First-principles data

[r²SCAN] Pd2ZnP [Pmn21]: total magnetic moment = 0.00 μB per formula unit
[r²SCAN] NbCu7 [Fm-3m]: total magnetic moment = 1.83 μB per formula unit
[GGA-PBE] B20 MnSi: total magnetic moment = 1.0 μB per formula unit
[r2SCAN+rVV10] La2AgSb [P4/mmm]: total magnetic moment = 0.85 μB per formula unit
[GAM] GdOCl [P4/nmm] (remark: other calculations of this phase find no net moment): total magnetic moment = 7.00 μB per formula unit
[r2SCAN+rVV10] KCaAg2Te4 [I4mm]: total magnetic moment = 0.00 μB per formula unit
[AM05] IrCo [R-3m] (remark: not the ground state): total magnetic moment = 1.43 μB per formula unit
[r²SCAN] Rb2As3 [Fmmm]: total magnetic moment = 0.00 μB per formula unit
[HSE] UIr2 [Fd-3m]: total magnetic moment = 1.75 μB per formula unit
[HSE06+D3] KCu2BS3 [Pnma]: total magnetic moment = 0.00 μB per formula unit
[GGA-PBE] ScZr2Si3 [P21/m]: total magnetic moment = 0.00 μB per formula unit
[r²SCAN] Ta2Ga [I4/mcm]: total magnetic moment = 0.00 μB per formula unit
[r2SCAN+rVV10] Ni3GeS5 [P-1]: total magnetic moment = 0.00 μB per formula unit
[r²SCAN] EuGaTeO6 [P312]: total magnetic moment = 6.00 μB per formula unit
[r2SCAN+rVV10] CoGeMoSe6 [P1]: total magnetic moment = 0.00 μB per formula unit
[HSE] GaO [Pbca]: total magnetic moment = 0.00 μB per formula unit
[SCAN+rVV10] FeRhAg [P4/nmm] (remark: not the ground state): total magnetic moment = 3.27 μB per formula unit
[r2SCAN+rVV10] CoNiAg4 [P4/mmm] (remark: another spin order may be lower): total magnetic moment = 2.17 μB per formula unit
[r2SCAN+rVV10] LaAsTe [Pnma]: total magnetic moment = 0.00 μB per formula unit
[r2SCAN+rVV10] Al2Si9C9O4 [P3m1]: total magnetic moment = 0.00 μB per formula unit
[r2SCAN+D3(BJ)] VZrPt2S8 [P3m1] (remark: another spin order may be lower): total magnetic moment = 1.05 μB per formula unit
[r2SCANh] GdInO3 [R-3c] (remark: another spin order may be lower): total magnetic moment = 7.0 μB per formula unit
[BLYP] Co3Cu3Sb2 [P-4m2] (remark: another spin order may be lower): total magnetic moment = 2.37 μB per formula unit
[r²SCAN] TlAgAlF5 [Amm2]: total magnetic moment = 0.00 μB per formula unit
[AM05] Fe6CGe2 [P-62m] (remark: another spin order may be lower): total magnetic moment = 11.94 μB per formula unit
[r²SCAN] Sr2Th4H13 [Pmmm]: total magnetic moment = 0.00 μB per formula unit
[HSE] LiGaGe2N4 [I-4]: total magnetic moment = 0.00 μB per formula unit
[r²SCAN] GdAsO4 [P21/c] (remark: the magnetic order is undecided): total magnetic moment = 7.00 μB per formula unit
[r²SCAN] ZnSc4N3 [P63/mmc]: total magnetic moment = 0.29 μB per formula unit
[r²SCAN] Cu7Ge [Pmn21]: total magnetic moment = 0.00 μB per formula unit
[GGA-PBEsol] TbAs [Fm-3m] (remark: other calculations of this phase find no net moment): total magnetic moment = 5.97 μB per formula unit
[r²SCAN] YbAsS [Pnma]: total magnetic moment = 0.00 μB per formula unit